With r²SCAN, we obtain for Ga5BAs6 in Pm, no. 6 a unit-cell volume (12 atoms) of 253.7 Å³ and a volume per atom of 21.14 Å³. Calculations on Cs2Ir5O10 in C2/m with r²SCAN yield a volume of the conventional unit cell of 455.9 Å³, a number of formula units Z of 2 and a volume per atom of 13.41 Å³. Calculations on CdGe3Se4 in R3m, no. 160 with r2SCAN+rVV10 yield a cell volume (hexagonal axes, Z = 3) of 548.4 Å³. Calculations on LaRuIrAsP in C2221 with HSE yield a unit cell volume (20 atoms) of 367.3 Å³. With r²SCAN, we obtain for GdMgPd in P-62m, no. 189 a unit-cell volume (Z = 3) of 198.2 Å³. With HSE06+D3(BJ), we obtain for Ta2CSe2 in R-3m, no. 166 a unit cell volume (hexagonal axes) of 242.7 Å³ and a number of formula units Z of 3. Calculations on K2Ta2NiAs4 in C222, no. 21 with r2SCAN+rVV10 yield a unit cell volume (18 atoms) of 438.7 Å³. Calculations on GeSiC in Ima2, no. 46 with LDA yield a unit cell volume of 158.6 Å³, a number of atoms in the cell of 12 and a volume per atom of 13.21 Å³. Calculations on VNbCSn in P-6m2, no. 187 with PET-MAD-S 1.6 (machine-learned potential) yield a unit-cell volume (Z = 2) of 117.2 Å³. Calculations on YZnAsO in R-3m with MACE-MPA-0 (machine-learned potential) yield a unit cell volume (hexagonal axes) of 430.7 Å³ and a number of formula units Z of 6. Calculations on SnC in P63mc with GGA-PBE yield a unit cell volume (Z = 4) of 131.4 Å³ and a volume per atom of 16.43 Å³. With r²SCAN, we obtain for Y3AuO in Cmcm, no. 63 a cell volume (Z = 4) of 425.0 Å³ and a volume per atom of 21.25 Å³. With GGA-PBEsol, we obtain for Y2Co2RhPb in C2/m, no. 12 a cell volume V of 213.1 Å³ and a number of atoms in the cell of 12. With LAK, we obtain for KRuO3 in Pm-3m a cell volume of 59.84 Å³, a number of atoms in the cell of 5 and a volume per atom of 11.97 Å³. Calculations on LaHf5N4 in C2/m, no. 12 with GGA-PBEsol yield a unit-cell volume of 298.4 Å³ and a number of atoms in the cell of 20. Calculations on SnPbSi4CGe5 in R3, no. 146 with GGA-PBEsol yield a unit cell volume (hexagonal axes, Z = 3) of 765.6 Å³. With SevenNet-0 (machine-learned potential), we obtain for SnTiSi2O7 in C2, no. 5 a cell volume V of 268.7 Å³ and a number of formula units Z of 2. Calculations on Sb2Te3 in P-1, no. 2 with rVV10 yield a cell volume of 747.6 Å³ and a number of formula units Z of 4. Calculations on K2SCl4I2 in I4/mmm, no. 139 with PET-OMat-S (machine-learned potential) yield a unit cell volume (Z = 2) of 583.4 Å³. Calculations on Zr3N4 in R-3m, no. 166 with r²SCAN yield a conventional cell volume (hexagonal axes) of 258.7 Å³, a number of formula units Z of 3 and a volume per atom of 12.32 Å³. Calculations on Eu2SiN2O2 in P-3m1, no. 164 with SevenNet-l3i5 (machine-learned potential) yield a cell volume of 121.0 Å³ and a number of atoms in the cell of 7. With MACE-MPA-0 (machine-learned potential), we obtain for Pb2ZrTiO6 in P4mm, no. 99 a cell volume (10 atoms) of 146.8 Å³ and a volume per atom of 14.68 Å³. With r2SCAN+rVV10, we obtain for GaO(CH4N2)(CH4PO3N2)(CH5PO3N2)2(OH)2 in P1 a unit cell volume of 421.0 Å³ and a number of atoms in the cell of 48. Calculations on CdTa2O6 in P42/mnm with BEEF-vdW yield a conventional cell volume of 232.1 Å³, a number of formula units Z of 2 and a volume per atom of 12.90 Å³.